Formula; Space group; Functional; Result
Sn1 Te1 Y2; R-3m; r²SCAN; "unit cell volume (hexagonal axes) 363.2 Å³; number of formula units Z 3"
Ir1 Zn3; I4/mmm; MS2; unit cell volume (Z = 2) 106.4 Å³
Cu3 Li1 Te4 Zr1; P-43m; GGA-PBEsol; conventional cell volume (Z = 1) 227.1 Å³
Ga1 K1 Te2; I4/mcm; r2SCAN+rVV10; "cell volume V (16 atoms) 503.7 Å³; volume per atom 31.48 Å³"
Rh1 Sb1 V1; F-43m; MACE-MPA-0 (machine-learned potential); "volume of the conventional unit cell (Z = 4) 225.2 Å³; volume per atom 18.77 Å³"
C2 Hf4 P1 Si1; P-6m2; AM05; cell volume V (8 atoms) 119.2 Å³
N2 Ti1 Zr1; Pmmn; GGA-PBE; "cell volume 87.36 Å³; number of formula units Z 2"
Ga1 Ni3; I4/mmm; PET-OMat-S (machine-learned potential); "cell volume V (Z = 2) 91.29 Å³; volume per atom 11.41 Å³"
Al2 Ga2 Mg1; I4/mmm; HSE06; "volume of the conventional unit cell 189.8 Å³; number of formula units Z 2; volume per atom 18.98 Å³"
Li1 N1 O3; R-3c; r²SCAN; unit-cell volume (hexagonal axes, Z = 6) 284.4 Å³
C13H17NO2S; P-1; r2SCAN+rVV10; "conventional cell volume 610.0 Å³; number of formula units Z 2; volume per atom 8.970 Å³"
S2 Sn1; I-42d; GGA-PBEsol; "conventional cell volume 330.0 Å³; number of formula units Z 4; volume per atom 27.50 Å³"
R8 Ge; R-3; GGA-PBEsol; volume of the unit cell (hexagonal axes, 24 atoms) 492.1 Å³
CdZn3Te4; P-4m2; PBEsol+U; "volume of the conventional unit cell 233.5 Å³; number of formula units Z 1"
Ba3HfZrO7; I4mm; MACE-MPA-0 (machine-learned potential); "cell volume V 395.0 Å³; number of atoms in the cell 24; volume per atom 16.46 Å³"
Br3 F1 Pd1 Rb2; Amm2; r2SCAN+rVV10; "unit cell volume 418.3 Å³; number of atoms in the cell 14"
Cd1 Mg4 O6 Zn1; C2/m; LDA; "volume of the unit cell 236.3 Å³; number of atoms in the cell 24; volume per atom 9.847 Å³"
CuMn3Fe8O16; R3m; r2SCAN+U; volume of the conventional unit cell (hexagonal axes, Z = 3) 923.2 Å³
Zr2CN; C2/m; LDA; unit cell volume (Z = 6) 290.0 Å³
H1 Hg1 Nb1 S2; P-6m2; r2SCAN+rVV10; "cell volume V (5 atoms) 87.75 Å³; volume per atom 17.55 Å³"
Mg12 O13; Cmme; r²SCAN; unit cell volume (Z = 4) 940.0 Å³
Sn; Pm-3m; PET-OMat-S (machine-learned potential); volume of the unit cell (1 atom) 29.43 Å³
C1 Ge3 O16 Si4; C2; r²SCAN; cell volume V (48 atoms) 636.5 Å³
Ca1 Ni7 O12; Im-3; r²SCAN; "unit cell volume 360.4 Å³; number of formula units Z 2"